{"formula": "kyanite-type Al2GeO5", "sg": "P-1", "case": "O vacancy, site 2i at 0.25 0.51 0.73, in the growth that favours it most", "xc": "r2SCAN with HSE06 band edges", "remark": "further charges may be stable", "formation energy at the VBM for charge state +2 [eV]": -3.20, "formation energy at the VBM for charge state +1 [eV]": -0.20, "formation energy at the VBM for charge state 0 [eV]": 2.01}
{"formula": "Hf2TeS6", "sg": "C2/m", "case": "Pm_{Te} defect, growth conditions giving the lowest defect formation energy", "xc": "r2SCAN+rVV10 with HSE06 band edges", "remark": "further charges may be stable", "formation energy at the VBM for charge state +1 [eV]": 0.88, "formation energy at the VBM for charge state -1 [eV]": 1.41}
{"formula": "AgAlGe2O6", "sg": "C2/c", "case": "Ge_{i} defect, Δμ from equilibrium with the host's decomposition products", "xc": "r2SCAN with HSE06 band edges", "remark": "further charges may be stable", "formation energy at the VBM for charge state +1 [eV]": 4.95, "formation energy at the VBM for charge state 0 [eV]": 7.53}
{"formula": "clinoenstatite (MgSiO3)", "sg": "P21/c", "case": "Pr_{Mg} defect, 4e site, x = 0.24, y = 0.01, z = 0.46, in the growth limit that most favours the defect", "xc": "r2SCAN with HSE06 band edges", "formation energy at the VBM for charge state +1 [eV]": -2.69, "formation energy at the VBM for charge state 0 [eV]": 3.09, "formation energy at the VBM for charge state -1 [eV]": 8.87, "formation energy at the VBM for charge state -2 [eV]": 16.14, "formation energy at the VBM for charge state -3 [eV]": 22.52}
{"formula": "Ba3P2Se8", "sg": "P21/c", "case": "Pm_{Ba} defect, 4e site, x = 0.08, y = 0.01, z = 0.15, in the growth limit that most favours the defect", "xc": "r2SCAN+rVV10 with HSE06 band edges", "remark": "further charges may be stable", "formation energy at the VBM for charge state +1 [eV]": 0.16, "formation energy at the VBM for charge state -1 [eV]": 3.64}
{"formula": "ZnGaAlO4", "sg": "Imma", "case": "In on Zn's site, in the growth that favours it most", "xc": "r2SCAN with HSE06 band edges", "remark": "further charges may be stable", "formation energy at the VBM for charge state +1 [eV]": -2.94, "formation energy at the VBM for charge state -1 [eV]": 7.74}
{"formula": "SrCaNF", "sg": "R3m", "case": "V_{Ca} defect, growth conditions giving the lowest defect formation energy", "xc": "r2SCAN with HSE06 band edges", "formation energy at the VBM for charge state -1 [eV]": 4.66, "formation energy at the VBM for charge state -2 [eV]": 5.95}
{"formula": "AgCdInSe3", "sg": "Cm", "case": "Mg_{In} defect, growth conditions giving the lowest defect formation energy", "xc": "r2SCAN+rVV10 with HSE06 band edges", "remark": "further charges may be stable", "formation energy at the VBM for charge state -1 [eV]": 0.82}
{"formula": "Cu2HgSiTe3Se", "sg": "Cm", "case": "Mg_{Cu} defect, growth conditions giving the lowest defect formation energy", "xc": "r2SCAN+rVV10 with HSE06 band edges", "formation energy at the VBM for charge state +1 [eV]": 0.64, "formation energy at the VBM for charge state 0 [eV]": 1.33}
{"formula": "AgIn5S8", "sg": "F-43m", "case": "In_{S} defect, 16e site, x = 0.38, y = 0.38, z = 0.38, in the growth limit that most favours the defect", "xc": "r2SCAN with HSE06 band edges", "remark": "further charges may be stable", "formation energy at the VBM for charge state +3 [eV]": -1.69, "formation energy at the VBM for charge state +2 [eV]": -0.84, "formation energy at the VBM for charge state +1 [eV]": 0.07, "formation energy at the VBM for charge state 0 [eV]": 1.00}
{"formula": "K6Si2O7", "sg": "P21/c", "case": "V_{Si} defect, growth conditions giving the lowest defect formation energy", "xc": "r2SCAN with HSE06 band edges", "formation energy at the VBM for charge state -4 [eV]": 18.48}
{"formula": "Ag2InAlTe4", "sg": "I-4", "case": "V_{Te} defect, growth conditions giving the lowest defect formation energy", "xc": "r2SCAN+rVV10 with HSE06 band edges", "formation energy at the VBM for charge state +2 [eV]": 1.59, "formation energy at the VBM for charge state 0 [eV]": 2.09, "formation energy at the VBM for charge state -1 [eV]": 2.93, "formation energy at the VBM for charge state -2 [eV]": 4.15, "formation energy at the VBM for charge state -3 [eV]": 6.14, "formation energy at the VBM for charge state -4 [eV]": 7.89}
{"formula": "molybdenite (MoS2)", "sg": "P63/mmc", "case": "Mn_{Mo} defect, growth conditions giving the lowest defect formation energy", "xc": "r2SCAN+rVV10 with HSE06 band edges", "formation energy at the VBM for charge state +1 [eV]": 1.35, "formation energy at the VBM for charge state 0 [eV]": 1.58, "formation energy at the VBM for charge state -1 [eV]": 2.40, "formation energy at the VBM for charge state -2 [eV]": 3.80}
{"formula": "CaZnO2", "sg": "Pna21", "case": "Zn_{i} defect, growth conditions giving the lowest defect formation energy", "xc": "r2SCAN with HSE06 band edges", "formation energy at the VBM for charge state +2 [eV]": -2.95, "formation energy at the VBM for charge state 0 [eV]": 3.11}
{"formula": "Al2Te5", "sg": "C2/m", "case": "N_{Te} defect, Wyckoff 4i, x = 0.18, y = 0, z = 0.61, growth conditions giving the defect its lowest formation energy", "xc": "r2SCAN+rVV10 with HSE06 band edges", "formation energy at the VBM for charge state 0 [eV]": 2.44, "formation energy at the VBM for charge state -1 [eV]": 2.46}
{"formula": "Cu2CdGeSe4", "sg": "Pmn21", "case": "N_{Se} defect, lattice site 2a (0 0.7 0.36), growth environment most favourable for its incorporation", "xc": "r2SCAN with HSE06 band edges", "formation energy at the VBM for charge state 0 [eV]": 3.10, "formation energy at the VBM for charge state -1 [eV]": 3.15}